Calculated properties

Aurivillius-phase SrBi2Ta2O9 (Cmc21), N on O's site, site 8b at 0.16 0.32 0.48
functional: r²SCAN with HSE06 band edges
remark: further charges may be stable
unpaired electron number in the q = +3 state: 2
unpaired electron number in the q = -1 state: 0.00

PuB2C (R-3m)
functional: r²SCAN, quasi-harmonic to first order
mean linear thermal expansion coefficient at 300 K from r2SCAN: 6.0 ×10⁻⁶ K⁻¹
mean α_L (r²SCAN, 300–1000 K): 7.6 ×10⁻⁶ K⁻¹
mode-averaged Grüneisen parameter at 300 K calculated with the r²SCAN functional: 1.10
constant-volume thermal pressure coefficient at 300 K from the r2SCAN functional: 2.68 MPa/K

InGaGeF6 (P3m1)
functional: r²SCAN+rVV10 shifted to the HSE06 gap
long-wavelength refractive index: 1.70
high-frequency dielectric constant: 2.89
refractive index n (λ = 589 nm): 1.74
zero-frequency electronic birefringence Δn(0): 0.042
birefringence at 589 nm: 0.051
constringence: 21

FeSi4P4 (P1)
functional: r²SCAN
electron effective mass m_e* at 24° from c: 0.30 m0
electron effective mass at 47° from the normal to the bc plane: 0.72 m0
m_e* at 23° from the (010) plane normal: 3.2 m0

V3Cr2Ru (P4/mmm)
functional: r²SCAN + SOC
magnetocrystalline anisotropy coefficient: 0.099 MJ/m³
magnetic anisotropy energy (MAE): 0.0095 meV per magnetic atom
spin-only magnetisation: 0.09 T

ordered Mg0.75Zn0.25Te (P-43m), substitutional F on the Te site (F_Te), in the growth that favours it most
functional: r²SCAN+rVV10 with HSE06 band edges
formation energy with the Fermi level at midgap: 1.76 eV

ordered GaAlTe2.5Se0.5 (P1)
functional: PBEsol
isotropic aggregate V_P: 3.140 km/s
transverse sound velocity v_t of the polycrystalline aggregate: 1.858 km/s
elastic-constant Debye temperature T_D: 196.8 K

CdZn3SeTe3 (Amm2), +1% biaxial strain in the (010) plane, other dimensions held
functional: M08-HX
computed electronic band gap: 4.15 eV

CdCl2-type NiCl2
functional: r²SCAN+U+rVV10
stiffness coefficient c11: 105 GPa
stiffness coefficient c12: 28.7 GPa
stiffness coefficient c13: 9.6 GPa
stiffness coefficient c33: 30.4 GPa
stiffness coefficient c44: 7.3 GPa
stiffness coefficient c14: -1.8 GPa

Ca2Ag3RuO6 (C2/m)
functional: r²SCAN and HSE06
static dielectric constant κ: 10.1

ordered Hf0.5Zr1.5S3 (C2/m)
functional: r²SCAN
stiffness coefficient c11: 158 GPa
stiffness coefficient c12: 41.8 GPa
stiffness coefficient c13: 58.6 GPa
stiffness coefficient c22: 165 GPa
stiffness coefficient c23: 60.4 GPa
stiffness coefficient c33: 133 GPa

TlEr2Cu3S5 (Cmcm)
functional: r²SCAN
ratio of bulk to shear moduli (K/G): 1.87
compressional wave velocity: 4.06 km/s
v_t: 2.27 km/s
average speed of sound: 2.52 km/s
θ_Debye: 277 K
amorphous limit of the lattice thermal conductivity: 0.65 W/mK